Al$_4$CuPdSc$_2$ (space group Amm2) | r2SCAN | formation enthalpy: -0.66 eV/atom
MoCe$_2$O$_6$ (space group I$\bar{4}$2m) | HSE06 | magnetic moment per atom: 0.22 μB per atom
ScHf2AgN (space group P4/mmm) | r2SCAN | absolute value of the nuclear quadrupole coupling constant of nitrogen: 0.177 MHz | highest nuclear quadrupole resonance frequency of nitrogen: 0.133 MHz
BiNi$_5$Sc$_{12}$ (space group Immm) | r2SCAN | formation enthalpy: -0.40 eV/atom
Zn$_6$AgBa (space group P4/mmm) | LDA | electronic DOS in a window of about ±0.2 eV centered on the Fermi energy: 0.499 states/eV per atom
CrCaF$_4$ (space group I4/mcm) | r2SCAN + spin-orbit coupling | m$_{orb}$(Cr) for M ∥ a: -0.022 μB
CoRuP (space group Pnma) | r2SCAN | rigidity modulus: 113 GPa | E: 296 GPa | Poisson's ratio: 0.31 | mass density: 9.11 g cm⁻³ | hydrostatic bulk modulus: 254 GPa | universal elastic anisotropy (A$_U$): 0.09
β-FeNaO$_2$ | r2SCAN+U | rigidity modulus: 28.7 GPa | E: 76.6 GPa | Poisson's ratio: 0.33 | mass density: 3.39 g cm⁻³ | hydrostatic bulk modulus: 75.6 GPa | universal elastic anisotropy (A$_U$): 0.39; vs measured: density = 3.36 g/cm³ (β, orthorhombic, calculated from X-ray cell)
SrRu2SiP (space group I4mm) | PBEsol | bulk modulus B: 95 GPa
Cs$_2$ThN$_6$O$_{18}$ (space group P2$_1$/c) | r2SCAN | Cs phonon band center: 53 1/cm | Th phonon band center: 120 1/cm | N phonon band center: 936 1/cm | O phonon band center: 476 1/cm
Hg2Zn4S5Se (space group R3m), -1% biaxial strain in the (0001) plane | Stillinger-Weber (force field) | min. optical phonon freq. at Γ (imag. as negative): 31.69 1/cm
La4NiAl3O12 (space group I4/mmm) | r2SCAN+U | DOS effective mass m$_d$* of the conduction band: 5.0 m_0 | conduction band effective density of states N$_c$ at 300 K: 2.8e+20 cm⁻³ | energy separation to the next conduction band of the same spin: 1.51 eV | hole effective mass m$_p$*: 2.2 m_0 | hole density-of-states effective mass: 3.2 m_0 | hole effective density of states (Nv) at 300 K: 1.5e+20 cm⁻³
Sn$_3$Co$_2$ (space group R$\bar{3}$c) | r2SCAN | Bader partial charge averaged over Co sites: -0.41 e | Bader partial charge averaged over Sn sites: 0.27 e
MgBaSbH (space group P3m1) | WC | V/N: 24.5 Å³ per atom
Ag3AuO2 (space group R-3m) | r2SCAN | effective mass of holes in the a–b plane: 1.1 m_0 | effective mass of holes in the c direction: 0.33 m_0
Ti$_3$Si$_5$C$_8$ (space group P3m1) | sX-LDA | theoretical minimum direct band gap: 1.264 eV
HfBaAs$_2$O$_8$ (space group C2/m) | PBEsol | mean high-frequency relative permittivity: 3.300 | long-wavelength refractive index n$_∞$ averaged over polarisation directions: 1.817
ZrZn$_2$Rb$_2$SeS$_4$ (space group Cmcm) | r2SCAN | V/N: 25.8 Å³ per atom
Ru$_2$YbO$_6$ (space group P$\bar{3}$1m) | r2SCAN | electron mass m* in the basal (ab) plane: 4.3 m_0 | electron effective mass along [001]: 8.1 m_0
In2BiAs2 (space group P-6m2), (10-11) surface | r2SCAN+rVV10 | specific surface energy: 0.43 J/m2
cubic RuAl(111)/tetragonal CaMoO$_4$(001) | r2SCAN+rVV10 (remark: this method failed a lab check: work of separation) | work of separation: 1.38 J/m2
wurtzite ZnSe | HSE06 | theoretical band gap: 2.47 eV; vs measured: band gap = 2.8 eV (wurtzite)
SnIn$_4$Te$_5$ (space group I4/mmm), (100) surface, 8.8 Å slab | PBEsol | specific surface energy: 0.33 J/m2
YAu6Ga (space group C2/m) | r2SCAN | Drude plasma frequency: 4.86 eV | root mean square (RMS) electron velocity on the Fermi surface: 7.65 ×10⁵ m/s | ρλ: 16.7 ×10⁻¹⁶ Ω m² | minimum plasma frequency: 3.89 eV | largest principal plasma frequency: 5.38 eV | figure of merit ρλ along the optimal transport axis: 14.3 ×10⁻¹⁶ Ω m²